DFT results

With PBEsol+DMFT, we obtain for RhZn7 (Fm-3m, cubic) a largest lasting magnetic moment of any d shell in the paramagnetic regime of 0.045 Bohr magnetons, a maximum instantaneous local moment of a d shell of 0.999 Bohr magnetons and a quasiparticle mass enhancement factor m*/mb of 1.028.

With r²SCAN, we obtain for RbLi3Zn4F12 (Im-3, cubic) a Vzz(Rb) of 0.00 ×10²¹ V/m², a Vzz(Li) of 0.29 ×10²¹ V/m², an EFG asymmetry parameter η at the Li site of 0.08, a Li NQCC (absolute value) of 0.281 MHz, a frequency of the uppermost Li NQR line of 0.141 MHz and a Vzz(Zn) of 1.46 ×10²¹ V/m².

Calculations on the Vac_{Cs} defect in Cs2CdSn3Se8 (P212121, orthorhombic) (on the 4a site, fractional coordinates 0.25, 0.88, 0.05) with DD-RSH-CAM (remark: further charges may be stable) yield an ε(0/-) − Ev of 0.49 eV and an Ec − ε(0/-) of 2.12 eV.

Calculations on RaSr2P2 (P-3m1) with r2SCAN+rVV10 yield a formation enthalpy of -1.2 eV per atom.

With r²SCAN, we obtain for Zr3InS (C2/m, monoclinic) a S NQCC (absolute value) of 2.04 MHz and a frequency of the uppermost S NQR line of 1.12 MHz.

With r2SCAN+U shifted to the HSE06 gap, we obtain for SrBiMnFeO6 (R3, rhombohedral) a long-wavelength limit of the optical refractive index n∞ of 2.56, an ε∞ of 6.58, a n at 589 nm of 2.80, a birefringence Δn at long wavelengths of 0.019, a birefringence value (Δn) at λ = 589 nm of 0.016 and a direct absorption edge (α = 1 μm⁻¹) of 2.69 eV.

With r2SCAN+rVV10, we obtain for BaCu2SnSeS3 (P1, triclinic) a C45 of 0.1 GPa, a C46 of 2.6 GPa and a C56 of 5.0 GPa.

With r²SCAN, we obtain for Sr2TmTaO6 (P21/c) (at 300 K) a phonon frequency below which 50% of the heat is carried for a grain size of 100 nm of 77 cm-1 and a phonon frequency below which 90% of the heat is carried for a grain size of 100 nm of 275 cm-1.

With HSE06 with spin–orbit coupling, we obtain for MgSe0.3125Te0.6875/Zn0.375Mg0.625Te on Zn0.375Mg0.625Te(001) a conduction band lineup (Zn0.375Mg0.625Te measured from MgSe0.3125Te0.6875) of 0.074 eV, a valence band lineup (MgSe0.3125Te0.6875 measured from Zn0.375Mg0.625Te) of -0.370 eV, a calculated bandgap of MgSe0.3125Te0.6875 of 2.786 eV and a calculated bandgap of Zn0.375Mg0.625Te of 2.490 eV.

With r²SCAN, we obtain for Ac(CN2)F (Cmcm) a Bader partial charge averaged over Ac sites of 2.37 e, a Bader partial charge averaged over C sites of 1.74 e, a Bader partial charge averaged over N sites of -1.63 e and a Bader partial charge averaged over F sites of -0.84 e.

With r2SCAN+rVV10, we obtain for K2CaY2Te5 (R3m, rhombohedral) a bulk elastic modulus of 32 GPa.

With r²SCAN, we obtain for LaNi3CuAl (P-6m2, hexagonal) a 5d-projected electron count per La site in the occupied bands of 2.4, an occupied La 5d band center relative to the Fermi level of -2.90 eV, a 4f-projected electron count per La site in the occupied bands of 0.2, an occupied La 4f band center relative to the Fermi level of -1.95 eV, a 3d-projected electron count per Ni site in the occupied bands of 8.9 and an occupied Ni 3d band center relative to the Fermi level of -1.87 eV.